Simulation summary

Calculations on tetragonal Ti3In2Al in #123 with r2SCAN meta-GGA yield a phonon-limited in-plane resistivity ρab at room temperature of 16.17 uOhm cm, a c-axis resistivity due to electron-phonon scattering at room temperature of 74.60 uOhm cm, an electron-phonon coupling constant λ of 0.281 and an electron mean free path λ (300 K) of 6.279 nm.
Calculations on tetragonal ordered Ta0.5Nb0.5Pd in #123 with r2SCAN meta-GGA yield a phonon-limited in-plane resistivity ρab at room temperature of 17.38 uOhm cm, a c-axis resistivity due to electron-phonon scattering at room temperature of 13.32 uOhm cm, an electron-phonon coupling constant λ of 0.548 and an electron mean free path λ (300 K) of 5.287 nm.
With r2SCAN meta-GGA, we obtain for rock-salt ZrN in Fm-3m (-1.5% uniaxial strain along [111]) a phonon-limited in-plane resistivity ρab at room temperature of 14.18 uOhm cm, a c-axis resistivity due to electron-phonon scattering at room temperature of 14.14 uOhm cm, an electron-phonon coupling constant λ of 0.824 and an electron mean free path λ (300 K) of 4.927 nm. In experiments on unstrained ZrN (Fm-3m), the electron–phonon coupling constant is 0.67. In experiments on unstrained ZrN (fcc, Fm-3m), the resistivity is 21 μΩ cm.
With r2SCAN meta-GGA, we obtain for tetragonal WCu4Al3 in #123 (remark: doubtful) a phonon-limited in-plane resistivity ρab at room temperature of 17.30 uOhm cm, a c-axis resistivity due to electron-phonon scattering at room temperature of 27.03 uOhm cm, an electron-phonon coupling constant λ of 0.482 and an electron mean free path λ (300 K) of 12.49 nm.
Calculations on rhombohedral BaNiGa2 in #166 with r2SCAN meta-GGA yield a phonon-limited in-plane resistivity ρab at room temperature of 29.59 uOhm cm, a c-axis resistivity due to electron-phonon scattering at room temperature of 123.8 uOhm cm, an electron-phonon coupling constant λ of 0.924 and an electron mean free path λ (300 K) of 3.846 nm.
Calculations on rhombohedral HfNiSi4 in #166 (on the lattice of TiNiSi4) with r2SCAN meta-GGA yield a phonon-limited in-plane resistivity ρab at room temperature of 34.48 uOhm cm, a c-axis resistivity due to electron-phonon scattering at room temperature of 18.62 uOhm cm, an electron-phonon coupling constant λ of 0.315 and an electron mean free path λ (300 K) of 9.551 nm.
Calculations on tetragonal Y2AuO2 in #139 with r2SCAN meta-GGA yield a phonon-limited in-plane resistivity ρab at room temperature of 14.01 uOhm cm, a c-axis resistivity due to electron-phonon scattering at room temperature of 2002 uOhm cm, an electron-phonon coupling constant λ of 0.346 and an electron mean free path λ (300 K) of 11.31 nm.